Computed values

the study of a defect in HSE06 (with r2SCAN's lattice and size correction) run on Zn4SeS3 (P-43m), chlorine-for-sulfur substitution finished: EA − E_VBM of the defect (HSE06) = 2.98 eV, deepest defect transition level measured from the nearer of the VBM and CBM (HSE06) = 0.07 eV, EC − ED of the dopant (HSE06) = 0.07 eV